Simulation summary

Compound, Symmetry, Case, Functional, Remark, Result
Pd in place of Ti at the interface of TiSi(111) on Si(001), -, 1.12×10¹⁴ per cm², r2SCAN, another sort of site lies lower; an idealized interface; this method failed its lab check, "ΔE (interstitial in Si bulk minus main interface site) 1.56 eV; energy with respect to the main interfacial site when replacing Si in the first atomic layer of silicon -0.52 eV; energy for Ti-site substitution in the second TiSi atomic layer with respect to the main interfacial site 0.00 eV; energy relative to the main interface site (Ti site, third atomic layer of TiSi) 0.24 eV; site energy when replacing titanium in the interior of TiSi, with the main interface site taken as zero 0.98 eV"
Nb16Ba3O23, "Cmmm, no. 65", -, r2SCAN, -, Ba 5d contribution to N(E_F) in states per eV per Ba atom 0.019; Nb 4d contribution to N(E_F) in states per eV per Nb atom 0.37; O 2p contribution to N(E_F) in states per eV per O atom 0.036
Ir2TaMg, "Pmmm, no. 47", -, r2SCAN, -, ħω_p 5.58 eV; square root of the mean-square Fermi velocity 6.26 ×10⁵ m/s; λ × ρ_0 11.1 ×10⁻¹⁶ Ω m²; lowest plasma frequency ω_p 2.48 eV; largest intraband plasma frequency 7.33 eV; ρ_0λ along the best axis 7.15 ×10⁻¹⁶ Ω m²
Al3NO7, "R3m, no. 160", -, rSCAN, doubtful, m_e* 7.22 m_0
CdSbO2F, P21/m, +0.5% biaxial strain in the (100) plane, rVV10, -, strain energy 0.308 meV/atom; mean in-plane stress (negative in compression) 0.616 GPa
Pd9TaZr2, "P4/mmm, no. 123", -, r2SCAN, -, Pd–Pd nearest-neighbor distance 2.77 Å; shortest Ta–Pd distance 2.77 Å; shortest Zr–Pd distance 2.81 Å
Cs2AgAlCl6, P-3m1, -, r²SCAN+rVV10, -, hole effective mass in the ab plane 9.8 m_0; hole effective mass along the c axis 5.6 m_0
Ba2ScPd3As4, P-4m2, -, r2SCAN, -, reflectivity for light of wavelength 450 nm 38 %; reflectivity for light of wavelength 550 nm 34 %; reflectivity for light of wavelength 633 nm 34 %; reflectivity for light of wavelength 650 nm 33 %